Simulation summary

Compound, Symmetry, Theory, Result
zinc blende CuCl, F4̄3m, PET-OMAD-S (machine-learned potential), unit cell volume 147.8 Å³; number of formula units Z 4
MoSeTe, P-6m2, rev-vdW-DF2, unit cell volume 136.9 Å³; number of formula units Z 2
rhombohedral titanium aluminum carbide (TiAl₈C₇), R3̄m, r2SCAN, unit cell volume (hexagonal axes) 541.0 Å³; number of formula units Z 3; volume per atom 11.27 Å³
cubic NbIr₃ intermetallic, Pm3̄m, revPBE, unit cell volume (4 atoms) 60.68 Å³
Na3OsS4, I4/mmm, r2SCAN, unit cell volume 330.4 Å³; number of atoms in the cell 16
triclinic manganese mercury telluride (Mn₃HgTe₄), P1, PET-OMat-S (machine-learned potential), unit cell volume 265.3 Å³; number of atoms in the cell 8
chalcopyrite CuInSe₂, -, HSEsol, unit cell volume 383.4 Å³; number of atoms in the cell 16; volume per atom 23.96 Å³
hafnium zirconium oxide (HfZrO₄), R3̄m, PBEsol, unit cell volume (hexagonal axes) 192.3 Å³; number of atoms in the cell 18
rhombohedral scandium gallium aluminum nitride (Sc₂Ga₂AlN₅), R3m, r2SCAN, unit cell volume (hexagonal axes) 371.9 Å³; number of atoms in the cell 30
monoclinic LiInSi₂O₆, Cc, r2SCAN, unit cell volume (Z = 4) 781.6 Å³; volume per atom 19.54 Å³
stannite Cu2HgSnSe4, I-42m, PET-OMAD-S+D3(BJ) (machine-learned potential), unit cell volume 372.5 Å³; number of formula units Z 2
tetragonal ScTa₂Fe intermetallic, P4/mmm, SevenNet-l3i5 (machine-learned potential), unit cell volume 70.29 Å³; number of atoms in the cell 4
orthorhombic potassium lanthanum titanium oxide (KLaTi₂O₆), Amm2, SevenNet-0 (machine-learned potential), unit cell volume 246.6 Å³; number of atoms in the cell 20; volume per atom 12.33 Å³
LiGdF4, I41/a, vdW-DF2, unit cell volume 315.1 Å³; number of formula units Z 4
Pb2AsP, Amm2, r2SCAN, unit cell volume 635.9 Å³; number of formula units Z 6
B1 CaS, -, HSE06, unit cell volume (8 atoms) 184.8 Å³; volume per atom 23.10 Å³